DFT results

| formula | space group | functional | remark | result |
|---|---|---|---|---|
| FrRb₂Ag₃P₂ | R3̄m | MS0 | - | cell volume (hexagonal axes) 722.9 Å³; number of atoms in the cell 24; volume per atom 30.12 Å³ |
| HfPdCuGa | F4̄3m | r²SCAN | - | cell volume (16 atoms) 246.7 Å³ |
| In5ON4 | P-3m1 | r²SCAN | - | cell volume 316.6 Å³; number of atoms in the cell 20 |
| Zn₄SiGe₃O₁₂ | P1̄ | MACE-MPA-0 (machine-learned potential) | - | cell volume 188.5 Å³; number of atoms in the cell 20; volume per atom 9.424 Å³ |
| NaFePdF₆ | P312 | r²SCAN | - | cell volume (9 atoms) 121.4 Å³ |
| InAlBAs3 | P3m1 | MACE-MPA-0 (machine-learned potential) | - | cell volume 133.9 Å³; number of atoms in the cell 6; volume per atom 22.32 Å³ |
| Sn₂Si₃ | R3̄m | PET-OMat-S (machine-learned potential) | - | cell volume (hexagonal axes) 784.3 Å³; number of formula units Z 6 |
| wurtzite CuH | - | vdW-DF-cx | - | cell volume 31.40 Å³; number of atoms in the cell 4; volume per atom 7.850 Å³ |
| Mg2Zn3SeS4 | I-4m2 | HSE06 | - | cell volume 433.4 Å³; number of formula units Z 2; volume per atom 21.67 Å³ |
| rock-salt NbC | Fm-3m | LDA | - | cell volume 86.68 Å³; number of formula units Z 4; volume per atom 10.84 Å³ |
| Sc₄CoAu₃ | P4/mmm | r²SCAN | - | cell volume (8 atoms) 147.9 Å³; volume per atom 18.49 Å³ |
| Y₄HfCN₄ | I4/m | GAM | - | cell volume (Z = 2) 289.1 Å³; volume per atom 14.46 Å³ |
| Li5CSe2 | C2/m | r²SCAN | - | cell volume (Z = 4) 521.6 Å³; volume per atom 16.30 Å³ |
| MgHF | Pmn2₁ | r²SCAN | - | cell volume 62.55 Å³; number of formula units Z 2 |
| Y₄InGa₃Se₂ | Pm | HSE06 | - | cell volume 232.0 Å³; number of atoms in the cell 10 |
| Hf₂Cu₂SnSiAs₂ | P4̄m2 | r²SCAN | - | cell volume (8 atoms) 135.8 Å³ |
| Nb₃TaMo₄ | P4/mmm | LDA | - | cell volume 128.3 Å³; number of atoms in the cell 8 |
| RuCu3 | Cmmm | TPSS | - | cell volume 97.42 Å³; number of atoms in the cell 8 |
| TaSi | P2₁3 | r²SCAN | - | cell volume 126.2 Å³; number of formula units Z 4; volume per atom 15.78 Å³ |
| AuSbTe | C2/c | r²SCAN+rVV10 | - | cell volume (Z = 8) 652.3 Å³ |
| fcc Pb | - | PBE | - | cell volume 128.1 Å³; number of atoms in the cell 4; volume per atom 32.03 Å³ |
| UCo2 | Fd-3m | PBEsol | - | cell volume (24 atoms) 316.5 Å³ |
| LiMnO₄ | Cmcm | HSE06 | - | cell volume 299.6 Å³; number of formula units Z 4 |
| InAuO | P4/mmm | r²SCAN+rVV10 | doubtful: it relaxed to a cell whose proportions differ from the given one's by over 8% | cell volume (3 atoms) 52.33 Å³ |
| Sc4CoCu3 | Pmm2 | MACE-MPA-0 (machine-learned potential) | - | cell volume (Z = 1) 139.6 Å³ |
| MoPb₂ | P6₄22 | PBEsol | - | cell volume 193.0 Å³; number of formula units Z 3 |
| HfTi₂O₅ | Cc | r²SCAN+U | - | cell volume 364.2 Å³; number of atoms in the cell 32; volume per atom 11.38 Å³ |
| WIr₂ | C2/m | r²SCAN | - | cell volume 176.0 Å³; number of formula units Z 4 |
| CaLaMnMoO₆ | Pc | r²SCAN+U | - | cell volume (20 atoms) 252.2 Å³ |
| LaSF | P6₃/mmc | r²SCAN | - | cell volume (Z = 4) 282.0 Å³ |
| TlSe-type TlInSe₂ | - | B3LYP | - | cell volume (16 atoms) 511.0 Å³ |
| Sr₃Mg₄Y | P4/mmm | PBEsol | - | cell volume 261.9 Å³; number of formula units Z 1 |